Simulation summary

AgBi2InS5 (Cmc21), electron transport by HSE06 + spin-orbit coupling => 900 K Seebeck coefficient when doped to 1e+18 carriers per cubic centimeter -648 uV/K, 900 K Seebeck coefficient when doped to 1e+19 carriers per cubic centimeter -450 uV/K, 900 K Seebeck coefficient when doped to 1e+20 carriers per cubic centimeter -259 uV/K, 900 K Seebeck coefficient when doped to 1e+21 carriers per cubic centimeter -101 uV/K
half-Heusler RhSbTi, valence-band holes by r2SCAN + spin-orbit coupling (remark: The undoped crystal's own electrons and holes change the coefficient by 10 μV/K or more up to 10¹⁹ per cm³ at 900 K, and the second set's often at heavier doping and lower temperature too. Those values hang on the gap, and on giving electrons and holes the same relaxation time) => 900 K Seebeck coefficient when doped to 1e+18 carriers per cubic centimeter 250 uV/K, 900 K Seebeck coefficient when doped to 1e+19 carriers per cubic centimeter 545 uV/K, 900 K Seebeck coefficient when doped to 1e+20 carriers per cubic centimeter 378 uV/K, 900 K Seebeck coefficient when doped to 1e+21 carriers per cubic centimeter 199 uV/K
2H-carborundum, electron transport by r2SCAN + spin-orbit coupling => 900 K Seebeck coefficient when doped to 1e+18 carriers per cubic centimeter -567 uV/K, 900 K Seebeck coefficient when doped to 1e+19 carriers per cubic centimeter -370 uV/K, 900 K Seebeck coefficient when doped to 1e+20 carriers per cubic centimeter -184 uV/K
TeSe2 (R-3m), electrons by HSE06 + spin-orbit coupling => 900 K Seebeck coefficient when doped to 1e+18 carriers per cubic centimeter -44 uV/K, 900 K Seebeck coefficient when doped to 1e+19 carriers per cubic centimeter -109 uV/K, 900 K Seebeck coefficient when doped to 1e+20 carriers per cubic centimeter -128 uV/K
ordered Mg0.2Zn0.8Te (P3m1), valence-band holes by r2SCAN + spin-orbit coupling => 900 K Seebeck coefficient when doped to 1e+18 carriers per cubic centimeter 593 uV/K, 900 K Seebeck coefficient when doped to 1e+19 carriers per cubic centimeter 397 uV/K, 900 K Seebeck coefficient when doped to 1e+20 carriers per cubic centimeter 218 uV/K, 900 K Seebeck coefficient when doped to 1e+21 carriers per cubic centimeter 82 uV/K
ordered CuIn0.5Al0.5Se2 (I-42m), valence-band holes by r2SCAN + spin-orbit coupling (remark: The undoped crystal's own electrons and holes change the coefficient by 10 μV/K or more up to 10¹⁹ per cm³ at 600 K and up to 10¹⁹ at 900 K, and the second set's often at heavier doping and lower temperature too. Those values, of which some even have their sign reversed, hang on the gap, and on giving electrons and holes the same relaxation time. r2SCAN usually makes a gap too narrow. HSE06 gives these bands a gap of 1.14 eV) => 900 K Seebeck coefficient when doped to 1e+18 carriers per cubic centimeter -134 uV/K, 900 K Seebeck coefficient when doped to 1e+19 carriers per cubic centimeter 209 uV/K, 900 K Seebeck coefficient when doped to 1e+20 carriers per cubic centimeter 348 uV/K, 900 K Seebeck coefficient when doped to 1e+21 carriers per cubic centimeter 178 uV/K
tetragonal MoO6Sr2Zn, electron transport by HSE06 + spin-orbit coupling => 900 K Seebeck coefficient when doped to 1e+18 carriers per cubic centimeter -808 uV/K, 900 K Seebeck coefficient when doped to 1e+19 carriers per cubic centimeter -610 uV/K, 900 K Seebeck coefficient when doped to 1e+20 carriers per cubic centimeter -412 uV/K, 900 K Seebeck coefficient when doped to 1e+21 carriers per cubic centimeter -220 uV/K
Ag2O7Te2 (Imma), electron transport by r2SCAN + spin-orbit coupling (remark: The undoped crystal's own electrons and holes change the coefficient by 10 μV/K or more up to 10²⁰ per cm³ at 300 K, up to 10²⁰ at 600 K and up to 10²⁰ at 900 K, and the second set's often at heavier doping and lower temperature too. Those values hang on the overlap, and on giving electrons and holes the same relaxation time. r2SCAN can close a real gap. HSE06 gives these bands a gap of 0.65 eV) => 900 K Seebeck coefficient when doped to 1e+18 carriers per cubic centimeter -88 uV/K, 900 K Seebeck coefficient when doped to 1e+19 carriers per cubic centimeter -87 uV/K, 900 K Seebeck coefficient when doped to 1e+20 carriers per cubic centimeter -87 uV/K, 900 K Seebeck coefficient when doped to 1e+21 carriers per cubic centimeter -54 uV/K
zinc tantalate (C2/m), valence-band holes by r2SCAN + spin-orbit coupling => 900 K Seebeck coefficient when doped to 1e+18 carriers per cubic centimeter 799 uV/K, 900 K Seebeck coefficient when doped to 1e+19 carriers per cubic centimeter 601 uV/K, 900 K Seebeck coefficient when doped to 1e+20 carriers per cubic centimeter 403 uV/K, 900 K Seebeck coefficient when doped to 1e+21 carriers per cubic centimeter 205 uV/K
BiLaO6Sr2 (P21/c), electron transport by HSE06 + spin-orbit coupling => 900 K Seebeck coefficient when doped to 1e+18 carriers per cubic centimeter -640 uV/K, 900 K Seebeck coefficient when doped to 1e+19 carriers per cubic centimeter -443 uV/K, 900 K Seebeck coefficient when doped to 1e+20 carriers per cubic centimeter -259 uV/K, 900 K Seebeck coefficient when doped to 1e+21 carriers per cubic centimeter -113 uV/K
As4HfPd4Ti2 (Pm), valence-band holes by r2SCAN + spin-orbit coupling (remark: The undoped crystal's own electrons and holes change the coefficient by 10 μV/K or more up to 10²⁰ per cm³ at 300 K, up to 10²¹ at 600 K and up to 10²¹ at 900 K, and the second set's often at heavier doping and lower temperature too. Those values, of which some even have their sign reversed, hang on the overlap, and on giving electrons and holes the same relaxation time. r2SCAN can close a real gap. HSE06 gives these bands no gap) => 900 K Seebeck coefficient when doped to 1e+18 carriers per cubic centimeter 27 uV/K, 900 K Seebeck coefficient when doped to 1e+19 carriers per cubic centimeter 28 uV/K, 900 K Seebeck coefficient when doped to 1e+20 carriers per cubic centimeter 32 uV/K, 900 K Seebeck coefficient when doped to 1e+21 carriers per cubic centimeter 58 uV/K
rubidium niobate (P-1), valence-band holes by HSE06 + spin-orbit coupling => 900 K Seebeck coefficient when doped to 1e+18 carriers per cubic centimeter 774 uV/K, 900 K Seebeck coefficient when doped to 1e+19 carriers per cubic centimeter 575 uV/K, 900 K Seebeck coefficient when doped to 1e+20 carriers per cubic centimeter 377 uV/K, 900 K Seebeck coefficient when doped to 1e+21 carriers per cubic centimeter 181 uV/K
HgCd2Te3 (Cmc21), electrons by r2SCAN + spin-orbit coupling (remark: The undoped crystal's own electrons and holes change the coefficient by 10 μV/K or more up to 10¹⁸ per cm³ at 900 K, and the second set's often at heavier doping and lower temperature too. Those values hang on the gap, and on giving electrons and holes the same relaxation time. r2SCAN usually makes a gap too narrow. HSE06 gives these bands a gap of 0.76 eV) => 900 K Seebeck coefficient when doped to 1e+18 carriers per cubic centimeter -233 uV/K, 900 K Seebeck coefficient when doped to 1e+19 carriers per cubic centimeter -132 uV/K
Ag2HgS2Se2Sn (Fmm2), electron transport by r2SCAN + spin-orbit coupling (remark: The undoped crystal's own electrons and holes change the coefficient by 10 μV/K or more up to 10¹⁸ per cm³ at 300 K, up to 10¹⁹ at 600 K and up to 10¹⁹ at 900 K, and the second set's often at heavier doping and lower temperature too. Those values hang on the gap, and on giving electrons and holes the same relaxation time. r2SCAN usually makes a gap too narrow. HSE06 gives these bands a gap of 0.59 eV) => 900 K Seebeck coefficient when doped to 1e+18 carriers per cubic centimeter -55 uV/K, 900 K Seebeck coefficient when doped to 1e+19 carriers per cubic centimeter -80 uV/K
tetrarooseveltite (bismuth orthoarsenate), valence-band holes by r2SCAN + spin-orbit coupling => 900 K Seebeck coefficient when doped to 1e+18 carriers per cubic centimeter 776 uV/K, 900 K Seebeck coefficient when doped to 1e+19 carriers per cubic centimeter 577 uV/K, 900 K Seebeck coefficient when doped to 1e+20 carriers per cubic centimeter 380 uV/K, 900 K Seebeck coefficient when doped to 1e+21 carriers per cubic centimeter 188 uV/K
AsO5ScSr (C2/c), valence-band holes by r2SCAN + spin-orbit coupling => 900 K Seebeck coefficient when doped to 1e+18 carriers per cubic centimeter 774 uV/K, 900 K Seebeck coefficient when doped to 1e+19 carriers per cubic centimeter 575 uV/K, 900 K Seebeck coefficient when doped to 1e+20 carriers per cubic centimeter 376 uV/K, 900 K Seebeck coefficient when doped to 1e+21 carriers per cubic centimeter 174 uV/K
defect chalcopyrite zinc aluminum telluride, valence-band holes by HSE06 + spin-orbit coupling => 900 K Seebeck coefficient when doped to 1e+18 carriers per cubic centimeter 657 uV/K, 900 K Seebeck coefficient when doped to 1e+19 carriers per cubic centimeter 460 uV/K, 900 K Seebeck coefficient when doped to 1e+20 carriers per cubic centimeter 268 uV/K, 900 K Seebeck coefficient when doped to 1e+21 carriers per cubic centimeter 109 uV/K
KCu2NbS4 (Ama2), electrons by r2SCAN + spin-orbit coupling => 900 K Seebeck coefficient when doped to 1e+18 carriers per cubic centimeter -783 uV/K, 900 K Seebeck coefficient when doped to 1e+19 carriers per cubic centimeter -585 uV/K, 900 K Seebeck coefficient when doped to 1e+20 carriers per cubic centimeter -386 uV/K, 900 K Seebeck coefficient when doped to 1e+21 carriers per cubic centimeter -186 uV/K
BaGe2Li2Mg2 (R-3m), electron transport by HSE06 + spin-orbit coupling => 900 K Seebeck coefficient when doped to 1e+18 carriers per cubic centimeter -47 uV/K, 900 K Seebeck coefficient when doped to 1e+19 carriers per cubic centimeter -52 uV/K, 900 K Seebeck coefficient when doped to 1e+20 carriers per cubic centimeter -96 uV/K, 900 K Seebeck coefficient when doped to 1e+21 carriers per cubic centimeter -80 uV/K
Ag2GeS3 (Cc), valence-band holes by HSE06 + spin-orbit coupling => 900 K Seebeck coefficient when doped to 1e+18 carriers per cubic centimeter 765 uV/K, 900 K Seebeck coefficient when doped to 1e+19 carriers per cubic centimeter 567 uV/K, 900 K Seebeck coefficient when doped to 1e+20 carriers per cubic centimeter 370 uV/K, 900 K Seebeck coefficient when doped to 1e+21 carriers per cubic centimeter 180 uV/K
ordered W0.75Mo0.25Te2 (P-6m2), valence-band holes by r2SCAN + spin-orbit coupling (remark: The undoped crystal's own electrons and holes change the coefficient by 10 μV/K or more up to 10¹⁸ per cm³ at 600 K and up to 10¹⁹ at 900 K, and the second set's often at heavier doping and lower temperature too. Those values hang on the gap, and on giving electrons and holes the same relaxation time. r2SCAN usually makes a gap too narrow) => 900 K Seebeck coefficient when doped to 1e+18 carriers per cubic centimeter 85 uV/K, 900 K Seebeck coefficient when doped to 1e+19 carriers per cubic centimeter 370 uV/K, 900 K Seebeck coefficient when doped to 1e+20 carriers per cubic centimeter 243 uV/K, 900 K Seebeck coefficient when doped to 1e+21 carriers per cubic centimeter 107 uV/K
CaGeO8P2 (C2/c), valence-band holes by HSE06 + spin-orbit coupling => 900 K Seebeck coefficient when doped to 1e+18 carriers per cubic centimeter 766 uV/K, 900 K Seebeck coefficient when doped to 1e+19 carriers per cubic centimeter 568 uV/K, 900 K Seebeck coefficient when doped to 1e+20 carriers per cubic centimeter 371 uV/K, 900 K Seebeck coefficient when doped to 1e+21 carriers per cubic centimeter 183 uV/K
Ca2TiO4 (Fddd), holes by r2SCAN + spin-orbit coupling => 900 K Seebeck coefficient when doped to 1e+18 carriers per cubic centimeter 830 uV/K, 900 K Seebeck coefficient when doped to 1e+19 carriers per cubic centimeter 631 uV/K, 900 K Seebeck coefficient when doped to 1e+20 carriers per cubic centimeter 433 uV/K, 900 K Seebeck coefficient when doped to 1e+21 carriers per cubic centimeter 235 uV/K
BaAs2O6 (C2/c), holes by r2SCAN + spin-orbit coupling => 900 K Seebeck coefficient when doped to 1e+18 carriers per cubic centimeter 764 uV/K, 900 K Seebeck coefficient when doped to 1e+19 carriers per cubic centimeter 565 uV/K, 900 K Seebeck coefficient when doped to 1e+20 carriers per cubic centimeter 367 uV/K, 900 K Seebeck coefficient when doped to 1e+21 carriers per cubic centimeter 168 uV/K
SeSiTh (I4/mmm), valence-band holes by HSE06 + spin-orbit coupling => 900 K Seebeck coefficient when doped to 1e+19 carriers per cubic centimeter 26 uV/K, 900 K Seebeck coefficient when doped to 1e+20 carriers per cubic centimeter 33 uV/K
Ba2InS5Y (Cmc21), valence-band holes by HSE06 + spin-orbit coupling => 900 K Seebeck coefficient when doped to 1e+18 carriers per cubic centimeter 734 uV/K, 900 K Seebeck coefficient when doped to 1e+19 carriers per cubic centimeter 536 uV/K, 900 K Seebeck coefficient when doped to 1e+20 carriers per cubic centimeter 341 uV/K, 900 K Seebeck coefficient when doped to 1e+21 carriers per cubic centimeter 166 uV/K
SeSi2 (Cmcm), valence-band holes by r2SCAN + spin-orbit coupling (remark: The undoped crystal's own electrons and holes change the coefficient by 10 μV/K or more up to 10¹⁹ per cm³ at 300 K, up to 10²⁰ at 600 K and up to 10²⁰ at 900 K, and the second set's often at heavier doping and lower temperature too. Those values, of which some even have their sign reversed, hang on the gap, and on giving electrons and holes the same relaxation time. r2SCAN usually makes a gap too narrow. HSE06 gives these bands a gap of 0.50 eV) => 900 K Seebeck coefficient when doped to 1e+18 carriers per cubic centimeter -19 uV/K, 900 K Seebeck coefficient when doped to 1e+19 carriers per cubic centimeter 2 uV/K, 900 K Seebeck coefficient when doped to 1e+20 carriers per cubic centimeter 116 uV/K
rubidium difluorophosphate (Pnma), electron transport by HSE06 + spin-orbit coupling => 900 K Seebeck coefficient when doped to 1e+18 carriers per cubic centimeter -554 uV/K, 900 K Seebeck coefficient when doped to 1e+19 carriers per cubic centimeter -358 uV/K, 900 K Seebeck coefficient when doped to 1e+20 carriers per cubic centimeter -172 uV/K
Sr2TaO3N (Cmcm), holes by r2SCAN + spin-orbit coupling => 900 K Seebeck coefficient when doped to 1e+18 carriers per cubic centimeter 628 uV/K, 900 K Seebeck coefficient when doped to 1e+19 carriers per cubic centimeter 432 uV/K, 900 K Seebeck coefficient when doped to 1e+20 carriers per cubic centimeter 235 uV/K, 900 K Seebeck coefficient when doped to 1e+21 carriers per cubic centimeter 64 uV/K
orthorhombic lanthanum dititanate (Cmc21), valence-band holes by HSE06 + spin-orbit coupling => 900 K Seebeck coefficient when doped to 1e+18 carriers per cubic centimeter 820 uV/K, 900 K Seebeck coefficient when doped to 1e+19 carriers per cubic centimeter 622 uV/K, 900 K Seebeck coefficient when doped to 1e+20 carriers per cubic centimeter 424 uV/K, 900 K Seebeck coefficient when doped to 1e+21 carriers per cubic centimeter 230 uV/K
Lu2Hf2O7 (C2/m), holes by r2SCAN + spin-orbit coupling => 900 K Seebeck coefficient when doped to 1e+18 carriers per cubic centimeter 823 uV/K, 900 K Seebeck coefficient when doped to 1e+19 carriers per cubic centimeter 624 uV/K, 900 K Seebeck coefficient when doped to 1e+20 carriers per cubic centimeter 427 uV/K, 900 K Seebeck coefficient when doped to 1e+21 carriers per cubic centimeter 234 uV/K
AgAlP2Se6 (C2), valence-band holes by r2SCAN + spin-orbit coupling => 900 K Seebeck coefficient when doped to 1e+18 carriers per cubic centimeter 704 uV/K, 900 K Seebeck coefficient when doped to 1e+19 carriers per cubic centimeter 507 uV/K, 900 K Seebeck coefficient when doped to 1e+20 carriers per cubic centimeter 316 uV/K, 900 K Seebeck coefficient when doped to 1e+21 carriers per cubic centimeter 152 uV/K